Task: estimate the r²SCAN+U result for Ba3CaMo2O9 (space group C2).
Answer: mean on site force constant (Ba) 86 N/m, mean on site force constant (Ca) 191 N/m, mean on site force constant (Mo) 506 N/m and mean on site force constant (O) 172 N/m

Task: estimate the r²SCAN result for AgGaSiS₄ (space group No. 82).
Answer: mean on site force constant (Ag) 49 N/m, mean on site force constant (Ga) 179 N/m, mean on site force constant (Si) 299 N/m and mean on site force constant (S) 164 N/m

Q: What does r²SCAN give for LaPtAlO₆ (space group No. 149)?
A: The mean on site force constant (La) is 104 N/m, the mean on site force constant (Pt) is 755 N/m, the mean on site force constant (Al) is 260 N/m and the mean on site force constant (O) is 204 N/m.

Task: estimate the r²SCAN+U result for SrNi2TeO6 (space group R3).
Answer: mean on site force constant (Sr) 152 N/m, mean on site force constant (Ni) 177 N/m, mean on site force constant (Te) 688 N/m and mean on site force constant (O) 214 N/m

Q: What does r²SCAN+rVV10 give for CaMn₂Bi₂ (space group No. 164)?
A: The mean on site force constant (Ca) is 53 N/m, the mean on site force constant (Mn) is 74 N/m and the mean on site force constant (Bi) is 103 N/m.

Q: What does r²SCAN give for ZnSiAsP (space group No. 9)?
A: The mean on site force constant (Zn) is 114 N/m, the mean on site force constant (Si) is 229 N/m, the mean on site force constant (As) is 191 N/m and the mean on site force constant (P) is 205 N/m.

Task: estimate the r²SCAN+U result for AgNi(SO₄)₂ (space group No. 2).
Answer: mean on site force constant (Ag) 125 N/m, mean on site force constant (Ni) 181 N/m, mean on site force constant (S) 1133 N/m and mean on site force constant (O) 357 N/m

Q: What does r²SCAN+rVV10 give for bismuth sulfide (space group No. 166)?
A: The mean on site force constant (Bi) is 98 N/m and the mean on site force constant (S) is 78 N/m.

Q: What does r²SCAN+rVV10 give for FrLiPo (space group No. 129)?
A: The mean on site force constant (Fr) is 26 N/m, the mean on site force constant (Li) is 25 N/m and the mean on site force constant (Po) is 46 N/m.

Q: What does r²SCAN give for tetragonal chalcocite (copper(I) sulfide)?
A: The mean on site force constant (Cu) is 70 N/m and the mean on site force constant (S) is 140 N/m.

Q: What does r²SCAN give for Ba₃YIr₂O₉ (space group No. 194)?
A: The mean on site force constant (Ba) is 69 N/m, the mean on site force constant (Y) is 249 N/m, the mean on site force constant (Ir) is 711 N/m and the mean on site force constant (O) is 174 N/m.

Task: estimate the r²SCAN+rVV10 result for tungsten hexachloride (space group No. 164).
Answer: mean on site force constant (W) 360 N/m and mean on site force constant (Cl) 109 N/m

Q: What does r²SCAN+rVV10 give for In2CrTe4 (space group P-3m1)?
A: The mean on site force constant (In) is 109 N/m, the mean on site force constant (Cr) is 79 N/m and the mean on site force constant (Te) is 88 N/m.

Q: What does r²SCAN+rVV10 give for Cs2CdBr4 (space group Pnma)?
A: The mean on site force constant (Cs) is 22 N/m, the mean on site force constant (Cd) is 112 N/m and the mean on site force constant (Br) is 49 N/m.

Task: estimate the r²SCAN result for Sc₄RuAl₃ (space group No. 123).
Answer: mean on site force constant (Sc) 133 N/m, mean on site force constant (Ru) 144 N/m and mean on site force constant (Al) 104 N/m

Q: What does r²SCAN give for Cu₃MnSe₂S₂ (space group No. 35)?
A: The mean on site force constant (Cu) is 86 N/m, the mean on site force constant (Mn) is 221 N/m, the mean on site force constant (Se) is 128 N/m and the mean on site force constant (S) is 147 N/m.